Computed values

Ba4CaSi2Sb (I4/mcm), neutral calcium vacancy defect by r2SCAN meta-GGA => change in net magnetic moment per vacancy -1.46 μB
melt-quenched amorphous Si0.61Ca0.39O0.72N0.59 by r2SCAN with HSE06's shift (remark: a learned potential made the glass) => calculated Tauc band gap 5.122 eV, refractive index (633 nm) 1.823
strontium cadmium rhodium oxide Sr3CdRhO6 (R-3c) by r2SCAN shifted to the HSE06 gap => optical absorption edge at 10 μm⁻¹ (direct transitions only) 1.63 eV, photovoltaic efficiency limit of a 0.5 μm film from direct optical transitions 22.1 %
ZrFeAs2 (P4/nmm) by r2SCAN meta-GGA => plasma energy 3.91 eV, vF,rms 4.63 ×10⁵ m/s, interconnect figure of merit ρλ 16.8 ×10⁻¹⁶ Ω m², minimum unscreened plasma frequency 1.50 eV, largest principal value of ωp 4.67 eV, ρλ product along the best axis 11.8 ×10⁻¹⁶ Ω m²